First-principles data

DFT-r2SCAN gives melilite-type Sr$_{2}$MgSi$_{2}$O$_{7}$ a highest LO frequency of the IR-active modes of 1076 cm-1.
r2SCAN+U and HSE06 gives triclinic CeB$_{2}$O$_{4}$Cl (space group P$\bar{1}$) a highest LO frequency of the IR-active modes of 1570 cm-1.
DFT-r2SCAN gives rhombohedral RbAuF$_{6}$ (space group R$\bar{3}$) a highest LO frequency of the IR-active modes of 658 cm-1.
r2SCAN+U and HSE06 predicts that Y2MnCrO6 (space group P21/c) has a highest LO frequency of the IR-active modes of 712 cm-1.
r2SCAN and r2SCAN+rVV10 gives monoclinic PdGeSe$_{3}$ (space group C2/m) a highest LO frequency of the IR-active modes of 310 cm-1.
DFT-r2SCAN gives M-LiTa$_{3}$O$_{8}$ a highest LO frequency of the IR-active modes of 908 cm-1.
r2SCAN+U and HSE06 predicts that orthorhombic CaV$_{2}$O$_{4}$ (space group C222$_{1}$) has a highest LO frequency of the IR-active modes of 724 cm-1.
DFT-r2SCAN gives rhombohedral CaSc$_{2}$ZrO$_{6}$ (space group R3) a highest LO frequency of the IR-active modes of 711 cm-1.